Simulation summary

## Pt2FeZr (space group I4/mmm)
DFT-r2SCAN results
energy above hull: 73 meV/atom
cohesive energy: 6.22 eV/atom
states at Fermi level: 0.46 per eV per atom
unenhanced Sommerfeld coefficient: 4.36 mJ/(mol K²)
density: 14.07 g/cm³
formation energy with spin-orbit coupling: -0.778 eV/atom

## AlPd2Ba (space group P63/mmc)
DFT-r2SCAN results
energy above hull: 26 meV/atom
cohesive energy: 4.20 eV/atom
states at Fermi level: 0.46 per eV per atom
unenhanced Sommerfeld coefficient: 4.36 mJ/(mol K²)
density: 6.57 g/cm³